DFT results

Within r2SCAN+U, Sm2Co(SO4)2(TeO3)2 (P-1) is found to have a mean on site force constant (Sm) of 211 N/m, a mean on site force constant (Co) of 189 N/m, a mean on site force constant (Te) of 489 N/m, a mean on site force constant (S) of 1229 N/m and a mean on site force constant (O) of 300 N/m.
La₃Ir₄Sn₄ (I-43m, no. 217) was studied in r2SCAN, where its states at Fermi level with spin-orbit coupling equals 0.22 per eV per atom.
Within HSE06, the (100) surface of BeHg3Te4 (I-42m) (15.7 Å film) (remark: doubtful: the cells may differ in a second way, such as a distortion that only some of them made, so their differences needn't come from the stated change) is found to have a surface energy of 0.42 J/m2.
Within HSE06, Tl₃Sr₂NpSe₆ (C2/m, no. 12) is found to have a calculated least direct gap of 0.90 eV.
Mo3VS7Te (Pm) was studied in HSE06+D3(BJ), where its density of states within about 0.4 eV of the Fermi level equals 0.218 states/eV per atom.
Within r2SCAN+SOC, KYVCl6 (P-31c) is found to have an orbital moments (spins along c, V) of -0.024 μB and an orbital moments (spins along [1 −1 0], V) of -0.024 μB.
C₈H₇F₃O₆PbS (P-1, no. 2) was studied in r2SCAN, where its r2SCAN gap without the coupling equals 2.65 eV.
CoNiTe₂O₂ (P4mm, no. 99) (+2.4% (001) biaxial strain, out-of-plane dimension fixed) was studied in LDA+U, where its calculated band gap equals 0.00 eV.